Calculated properties

[Boltzmann equation in PET-MAD, on a structure that the potential relaxed and DFT didn't] AgBS2 in I-42d, temperature: 300: orientationally averaged κ_ph at T = 300 K from the BTE with MLIP force constants = 2.14 W/(m K), lattice thermal conductivity along the most conductive direction at 300 K from the Boltzmann transport equation with a machine-learned potential = 2.26 W/(m K), phonon thermal conductivity κ_ph in the direction where it is lowest, from the Boltzmann equation with an ML potential at 300 K = 1.89 W/(m K), ratio of κ_L along the most conductive direction to that along the least conductive at 300 K (Boltzmann transport, ML interatomic potential) = 1.20, average isotopically pure lattice thermal conductivity at 300 K (BTE, machine-learning potential) = 2.19 W/(m K), MLIP-predicted mean relative line width of the phonon modes at 300 K from the Peierls-Boltzmann equation = 3.27 %
[Boltzmann equation in PET-MAD, on a structure that the potential relaxed and DFT didn't] beryllium arsenide BeAs₂ in C2/c, temperature: 300: orientationally averaged κ_ph at T = 300 K from the BTE with MLIP force constants = 40.95 W/(m K), lattice thermal conductivity along the most conductive direction at 300 K from the Boltzmann transport equation with a machine-learned potential = 43.85 W/(m K), phonon thermal conductivity κ_ph in the direction where it is lowest, from the Boltzmann equation with an ML potential at 300 K = 35.58 W/(m K), ratio of κ_L along the most conductive direction to that along the least conductive at 300 K (Boltzmann transport, ML interatomic potential) = 1.23, average isotopically pure lattice thermal conductivity at 300 K (BTE, machine-learning potential) = 40.95 W/(m K), MLIP-predicted mean relative line width of the phonon modes at 300 K from the Peierls-Boltzmann equation = 0.35 %
[Boltzmann equation in PET-MAD, on a structure that the potential relaxed and DFT didn't] barium thorium telluride BaThTe₃ in Cmcm, temperature: 300: orientationally averaged κ_ph at T = 300 K from the BTE with MLIP force constants = 1.76 W/(m K), lattice thermal conductivity along the most conductive direction at 300 K from the Boltzmann transport equation with a machine-learned potential = 2.39 W/(m K), phonon thermal conductivity κ_ph in the direction where it is lowest, from the Boltzmann equation with an ML potential at 300 K = 0.92 W/(m K), ratio of κ_L along the most conductive direction to that along the least conductive at 300 K (Boltzmann transport, ML interatomic potential) = 2.61, average isotopically pure lattice thermal conductivity at 300 K (BTE, machine-learning potential) = 1.78 W/(m K), MLIP-predicted mean relative line width of the phonon modes at 300 K from the Peierls-Boltzmann equation = 1.60 %
[Boltzmann equation in PET-MAD, on a structure that the potential relaxed and DFT didn't] strontium hafnium arsenide SrHfAs₂ in R3̄m, temperature: 300, grain: 50: orientationally averaged κ_ph at T = 300 K from the BTE with MLIP force constants = 4.79 W/(m K), lattice thermal conductivity along the most conductive direction at 300 K from the Boltzmann transport equation with a machine-learned potential = 5.01 W/(m K), phonon thermal conductivity κ_ph in the direction where it is lowest, from the Boltzmann equation with an ML potential at 300 K = 4.35 W/(m K), ratio of κ_L along the most conductive direction to that along the least conductive at 300 K (Boltzmann transport, ML interatomic potential) = 1.15, average isotopically pure lattice thermal conductivity at 300 K (BTE, machine-learning potential) = 4.81 W/(m K), MLIP-predicted mean relative line width of the phonon modes at 300 K from the Peierls-Boltzmann equation = 0.93 %